compound; symmetry; method; result
fcc cobalt; -; PBEsol; "unit cell volume 41.79 Å³; number of atoms in the cell 4"
K6TeBr4; Cmcm, no. 63; r2SCAN+rVV10; "unit cell volume 1651 Å³; number of formula units Z 4; volume per atom 37.52 Å³"
Cs3LaPm2S6; C2/m, no. 12; r2SCAN+rVV10; "unit cell volume 744.2 Å³; number of atoms in the cell 24; volume per atom 31.01 Å³"
Cd2V2O7; Fd-3m; r2SCAN+rVV10; unit cell volume (Z = 8) 968.9 Å³
Nb6Mn6BeSi3As2; P-6; r2SCAN; "unit cell volume 261.7 Å³; number of formula units Z 1"
NiPd3AlGe3; Pm, no. 6; r2SCAN; "unit cell volume 121.8 Å³; number of formula units Z 1; volume per atom 15.23 Å³"
TiGeSi; Fdd2; PET-OMAD-S (machine-learned potential); unit cell volume (Z = 8) 350.8 Å³
YBi2SbS6; Cm, no. 8; PET-OMat-S+D3(BJ) (machine-learned potential); unit cell volume (Z = 2) 498.6 Å³
FeNi; R-3m; PBE; "unit cell volume (hexagonal axes) 68.36 Å³; number of formula units Z 3"
wurtzite cadmium sulfide; P63mc, no. 186; optB88-vdW; "unit cell volume 104.1 Å³; number of formula units Z 2; volume per atom 26.02 Å³"
Cu8Sn3; C2/m, no. 12; HSE06; "unit cell volume 326.6 Å³; number of formula units Z 2"
ScYGaN3; P3m1, no. 156; PBE; unit cell volume (6 atoms) 72.37 Å³
Co2TiSi; P4/mmm; r2SCAN; "unit cell volume (Z = 1) 47.48 Å³; volume per atom 11.87 Å³"
ordered Sn0.75Ge0.25; I-42d, no. 122; MACE-MPA-0 (machine-learned potential); "unit cell volume 415.8 Å³; number of atoms in the cell 16"
TaNbO5; Pmc21, no. 26; PBEsol; "unit cell volume 171.9 Å³; number of formula units Z 2"
CuBe3S4; Pmm2, no. 25; r2SCAN+rVV10; unit cell volume (8 atoms) 119.9 Å³
InAlAsSb; R3m; SevenNet-0+D3(BJ) (machine-learned potential); "unit cell volume (hexagonal axes) 686.1 Å³; number of atoms in the cell 24"
Zr6PdIn; Pm-3, no. 200; LDA; unit cell volume (Z = 1) 159.4 Å³
cubic perovskite cesium germanium iodide; -; AM05; "unit cell volume 205.7 Å³; number of atoms in the cell 5; volume per atom 41.14 Å³"
ZrTiCu; I4mm; PBEsol; unit cell volume (6 atoms) 100.4 Å³
A-type scandium oxide; -; PBEsol; "unit cell volume 54.33 Å³; number of atoms in the cell 5"
silica (SiO2); I41/amd, no. 141; HSE06; "unit cell volume 102.0 Å³; number of formula units Z 4"
ScRhGe; Ima2, no. 46; r2SCAN; "unit cell volume 588.6 Å³; number of atoms in the cell 36"
Ca2Pd3Sb4; I4/mmm; r2SCAN; "unit cell volume 845.6 Å³; number of atoms in the cell 36"
NbNi2Se3; P21/m; r2SCAN; "unit cell volume 242.0 Å³; number of formula units Z 2"
Zr2TiSi2; P4/mbm, no. 127; PBEsol; "unit cell volume (Z = 2) 172.4 Å³; volume per atom 17.24 Å³"
AgTl5; I4/mcm, no. 140; HSE06; unit cell volume (Z = 4) 700.0 Å³
Ca2La4In2SO; I4/mmm, no. 139; HISS; unit cell volume (Z = 2) 571.5 Å³
HfCuNi; I4mm, no. 107; AM05; "unit cell volume 84.49 Å³; number of formula units Z 2"
PtTe; R-3m, no. 166; optB86b-vdW; "unit cell volume (hexagonal axes, 12 atoms) 277.9 Å³; volume per atom 23.16 Å³"
CaMnN2; P21/c; r2SCAN; unit cell volume (Z = 4) 210.7 Å³
CsTlWO4; C2/m, no. 12; r2SCAN; "unit cell volume (Z = 4) 596.7 Å³; volume per atom 21.31 Å³"